When cubic WSI [F$\bar{4}$3m] is calculated with r2SCAN shifted to the HSE06 gap, the α$_{dir}$(589 nm) is 0.25 per μm and the ideal solar conversion efficiency of a 0.5 micron thick PV cell without phonon-assisted absorption is 15.9 %.
When Ba2CaIrO6 [Fm-3m] is calculated with r2SCAN shifted to the HSE06 gap, the α$_{dir}$(589 nm) is 0.62 per μm and the ideal solar conversion efficiency of a 0.5 micron thick PV cell without phonon-assisted absorption is 15.8 %.
When cubic Cd$_4$Te$_3$Se [P$\bar{4}$3m] is calculated with r2SCAN+rVV10 shifted to the HSE06 gap, the α$_{dir}$(589 nm) is 5.3 per μm and the ideal solar conversion efficiency of a 0.5 micron thick PV cell without phonon-assisted absorption is 31.0 %.
When cubic CeCs$_2$I$_6$ [Fm$\bar{3}$m] is calculated with r2SCAN+rVV10 shifted to the HSE06 gap, the α$_{dir}$(589 nm) is 6.5 per μm and the ideal solar conversion efficiency of a 0.5 micron thick PV cell without phonon-assisted absorption is 19.5 %.